Computed values

| Formula | Symmetry | Case | Method | Result |
|---|---|---|---|---|
| Zn3WN4 | Pmn21 | interstitial W | r²SCAN with HSE06 band edges | transition level above valence band (+3/+2) 1.68 eV; transition level below conduction band (+3/+2) 2.17 eV; transition level above valence band (+2/+1) 2.14 eV; transition level below conduction band (+2/+1) 1.70 eV; transition level above valence band (+1/0) 2.63 eV; transition level below conduction band (+1/0) 1.21 eV |
| Rb2NiHCl6 | C2/m, #12 | - | r²SCAN+U+rVV10 | field gradient Vzz (Rb) 1.95 ×10²¹ V/m²; field gradient's asymmetry (Rb) 0.53; quadrupole coupling size (Rb) 6.30 MHz; highest NQR line (Rb) 3.29 MHz; field gradient Vzz (Ni) 9.73 ×10²¹ V/m²; field gradient's asymmetry (Ni) 0.00 |